trigonal W2S2SeTe in P3m1, -2% (0001) biaxial strain by r2SCAN+D3(BJ) => E(ε) − E(0) 13.42 meV atom⁻¹, average in-plane stress (σ_xx + σ_yy)/2 (tensile > 0) -5.436 GPa
rhombohedral NaBi2TaO6 in R3, -1.5% (10-10) biaxial strain by r²SCAN => E(ε) − E(0) 1.481 meV atom⁻¹, average in-plane stress (σ_xx + σ_yy)/2 (tensile > 0) -1.145 GPa
SnSi2 in I-4m2, +2% biaxial strain in the (001) plane by PET-OMat-S (machine-learned potential) => E(ε) − E(0) 6.582 meV atom⁻¹, average in-plane stress (σ_xx + σ_yy)/2 (tensile > 0) 2.044 GPa
VPd3 in Pm-3m, +1.5% uniaxial strain along [111] by HISS (remark: not the ground state; doubtful) => E(ε) − E(0) 2.131 meV atom⁻¹, uniaxial stress (+ tensile, − compressive) 2.908 GPa
cubic Cs2RbAsF6 in Fm-3m, +1.6% [110] uniaxial strain, lateral dimensions fixed by r²SCAN => E(ε) − E(0) 0.833 meV atom⁻¹, uniaxial stress (+ tensile, − compressive) 0.768 GPa
orthorhombic NbW2Mo9 in Immm, -0.75% (010) biaxial strain by PET-OMat-S (machine-learned potential) => E(ε) − E(0) 2.361 meV atom⁻¹, average in-plane stress (σ_xx + σ_yy)/2 (tensile > 0) -3.186 GPa
orthorhombic BeHF in I2_12_12_1, -2% (100) biaxial strain by PET-MAD-S 1.6 (machine-learned potential) => E(ε) − E(0) 1.801 meV atom⁻¹, average in-plane stress (σ_xx + σ_yy)/2 (tensile > 0) -1.411 GPa
cubic BaF2 in Fm-3m, +1.6% biaxial strain in the (110) plane by PET-OMat-S (machine-learned potential) => E(ε) − E(0) 2.909 meV atom⁻¹, average in-plane stress (σ_xx + σ_yy)/2 (tensile > 0) 1.393 GPa
rhombohedral sodium indate in R-3m, [1-100] axis strained uniaxially by -0.8% by SevenNet-l3i5 (machine-learned potential) => E(ε) − E(0) 0.429 meV atom⁻¹, uniaxial stress (+ tensile, − compressive) -1.331 GPa
B2 IrAl, [001] axis strained uniaxially by +1.5% by PBEsol => E(ε) − E(0) 2.148 meV atom⁻¹, uniaxial stress (+ tensile, − compressive) 2.060 GPa
trigonal In2Ga2PSb3 in P3m1, [0001] axis strained uniaxially by +0.8% by PBEsol => E(ε) − E(0) 0.554 meV atom⁻¹, uniaxial stress (+ tensile, − compressive) 0.745 GPa
orthorhombic Al4GaNP4 in Imm2, [001] axis strained uniaxially by -1% by PET-OMat-S (machine-learned potential) => E(ε) − E(0) 0.473 meV atom⁻¹, uniaxial stress (+ tensile, − compressive) -0.819 GPa
trigonal ordered CrS1.5Se0.5 in P3m1, -0.5% (0001) biaxial strain by r2SCAN+rVV10 => E(ε) − E(0) 0.693 meV atom⁻¹, average in-plane stress (σ_xx + σ_yy)/2 (tensile > 0) -1.258 GPa
CuPN2 in I-42d, +2.4% uniaxial strain along [001], other dimensions held by TM => E(ε) − E(0) 5.244 meV atom⁻¹, uniaxial stress (+ tensile, − compressive) 8.163 GPa
TaAsO5 in P4/nmm, -1.2% uniaxial strain along [110] by PET-OMAD-S (machine-learned potential) => E(ε) − E(0) 0.870 meV atom⁻¹, uniaxial stress (+ tensile, − compressive) -1.762 GPa
Rb4ClBr3 in Pm-3m, -1.2% uniaxial strain along [110] by PBEsol => E(ε) − E(0) 0.243 meV atom⁻¹, uniaxial stress (+ tensile, − compressive) -0.166 GPa